Simulation summary

- BaPtZn₂P (space group I4mm, no. 107): r2SCAN meta-GGA mean Bader basin volume (Ba) 23.7 Å³, mean Bader basin volume (Pt) 25.3 Å³, mean Bader basin volume (Zn) 14.9 Å³, mean Bader basin volume (P) 23.1 Å³
- BaH2I (space group Amm2): r2SCAN+rVV10 computed least direct gap 3.57 eV, computed band gap with spin-orbit coupling 3.45 eV
- BaAuZn₂ (space group R3m, no. 160): r2SCAN+SOC formation energy -0.45 eV per atom
- Ca(HF₂)₂ (space group Fddd, no. 70), at T = 300 K: r2SCAN meta-GGA cubic forces at classical thermal displacements percent of harmonic 24, tunnelling percent of conductivity 25
- Zr3GeO8 (space group I-42m), O vacancy, site 8i at 0.21 0.21 0.41, in the growth that favours it most: r2SCAN with HSE06 band edges (remark: further charges may be stable) formation energy with Fermi level at valence band top (charge +2) -4.32 eV, formation energy with Fermi level at valence band top (charge +1) -1.00 eV, formation energy with Fermi level at valence band top (charge 0) 1.50 eV, formation energy with Fermi level at valence band top (charge -1) 6.66 eV, formation energy with Fermi level at valence band top (charge -2) 12.16 eV
- Mg2V3O8 (space group C2/m): r2SCAN+U and HSE06 static dielectric constant 23.6
- CaIrIn₅ (space group P4/mmm, no. 123): r2SCAN meta-GGA states at the Fermi level 0.32 per eV per atom
- NiO₂ (space group R3̄m, no. 166): r2SCAN+U+rVV10 (remark: without LO-TO splitting) highest zone-center phonon 693 cm⁻¹